[HSE06] BiNdSr2O6 [P2_1/c, #14]: lattice thermal conductivity in its best direction at 300 K by the Boltzmann equation in HSE06 = 2.55 W/(m K)
[r²SCAN] W2TbLiO8 [P2/c, #13] (remark: 4f levels left out): energy above hull = 0.0 meV/atom, density = 7.53 g/cm³, formation energy with spin-orbit coupling = -2.730 eV/atom
[r²SCAN] Ni2SrBaAs4 [Amm2, #38]: resistivity times mean free path along worst axis = 59.4 ×10⁻¹⁶ Ω m²
[r2SCAN + SOC] DySI [Pmmn], holes: highest power factor over relaxation time (300 K) = 12 ×10¹⁰ W/(m K² s), highest power factor over relaxation time (600 K) = 23 ×10¹⁰ W/(m K² s), highest power factor over relaxation time (900 K) = 31 ×10¹⁰ W/(m K² s)
[r²SCAN] Mg13In16 [I-43m]: states at the Fermi level per eV per atom of its element (In 5s) = 0.11, states at the Fermi level per eV per atom of its element (In 5p) = 0.33
[PBEsol+D3] C3H3N7S3 [P-1, #2], under an applied pressure of 3 GPa: theoretical band gap = 0.50 eV
[r²SCAN] SnPt2Tb [P6_3/mmc, #194]: bulk modulus = 142 GPa
[GGA-PBEsol] Pd3Ru2Co [R32, #155]: density = 11.88 g/cm³, mean distance to the nearest neighbour = 2.667 Å, lattice constant a = 4.633 Å, lattice constant c = 13.09 Å, mean distance from the Ru site to its 12 nearest neighbours = 2.675 Å
[r²SCAN] EuH2 [Pnma, #62], 300 K: lattice thermal conductivity (a) = 7.8 W/(m K), lattice thermal conductivity (b) = 8.8 W/(m K), lattice thermal conductivity (c) = 8.1 W/(m K)
[GGA-PBEsol] Ta2O5 [Cmmm, #65], -1% (001) biaxial strain: energy relative to the unstrained cell = 5.678 meV/atom, mean in-plane stress, positive in tension = -6.336 GPa
[r²SCAN] Pt2Rh2W [C2/m, #12]: states at the Fermi level per eV per atom of its element (W 5d) = 0.74, states at the Fermi level per eV per atom of its element (Rh 4d) = 1.23, states at the Fermi level per eV per atom of its element (Pt 5d) = 0.81
[r²SCAN] Zr2V4Zn3N3 [C2/c]: theoretical band gap = 0.00 eV
[r²SCAN] CuNiMg4 [P6_222, #180]: field gradient Vzz (Ni) = -2.53 ×10²¹ V/m², field gradient's asymmetry (Ni) = 0.05, quadrupole coupling size (Ni) = 9.92 MHz, highest NQR line (Ni) = 4.96 MHz, field gradient Vzz (Cu) = -5.57 ×10²¹ V/m², field gradient's asymmetry (Cu) = 0.18
[r2SCAN+rVV10 with HSE06 band edges] ZnSe(110)/BaSnO3(110) heterojunction: valence offset (film less substrate) = 2.74 eV, conduction offset (film less substrate) = 2.49 eV
[HSE06 + SOC] Ca2Mg2GeSi [P4mm], holes: highest power factor over relaxation time (300 K) = 23 ×10¹⁰ W/(m K² s), highest power factor over relaxation time (600 K) = 47 ×10¹⁰ W/(m K² s), highest power factor over relaxation time (900 K) = 65 ×10¹⁰ W/(m K² s)
[r²SCAN] GaScBi2O6 [P2_1/c, #14]: nearest neighbours (Ga–O) = 2.00 Å, nearest neighbours (Sc–O) = 2.11 Å, nearest neighbours (Bi–O) = 2.27 Å